1. Pt2Hg (space group P-3m1, no. 164): optB86b-vdW unit cell volume 50.55 Å³, number of formula units Z 1, volume per atom 16.85 Å³
2. Bi7Cu16O28(PO4) (space group C2, no. 5): r2SCAN+U unit cell volume (112 atoms) 1296 Å³
3. Ga (space group Cmce, no. 64): PBE volume of the conventional unit cell (8 atoms) 164.3 Å³, volume per atom 20.54 Å³
4. ScN (space group P-6m2, no. 187): SevenNet-l3i5 (machine-learned potential) conventional cell volume 23.53 Å³, number of atoms in the cell 2
5. BaTiS3 (space group P4mm, no. 99): PBE cell volume 114.4 Å³, number of atoms in the cell 5
6. ScHf2Pt3 (space group P4/mmm): AM05 unit cell volume 106.1 Å³, number of formula units Z 1
7. La2Co2PbGe3Si2 (space group C2, no. 5): MACE-MPA-0 (machine-learned potential) cell volume V (20 atoms) 389.8 Å³
8. RbHgF (space group P4/nmm, no. 129): PET-MAD-S 1.6 (machine-learned potential) volume of the conventional unit cell (6 atoms) 157.9 Å³
9. Sr2CoRuO6 (space group C2/m, no. 12): r2SCAN+rVV10 unit cell volume (Z = 2) 236.4 Å³, volume per atom 11.82 Å³
10. MgCd2Cu2HgO6 (space group Cm, no. 8): SevenNet-l3i5 (machine-learned potential) cell volume 346.9 Å³, number of formula units Z 2
11. Hf4CoZn (space group P4/mmm, no. 123): r2SCAN+rVV10 unit cell volume (6 atoms) 110.6 Å³, volume per atom 18.43 Å³
12. BaSrTl4S4 (space group P2/m, no. 10): LDA conventional cell volume 282.2 Å³, number of atoms in the cell 10